First-principles data

Q: What does HSE06+D3 give for TlAgS (Pnma)?
A: The volume is 21 Å³ per atom.

Q: What does r2SCAN+rVV10 give for Zn(OH)Br (P2<sub>1</sub>2<sub>1</sub>2<sub>1</sub>)?
A: The density is 3.77 g/cm³ and the cohesive energy is 3.27 eV/atom.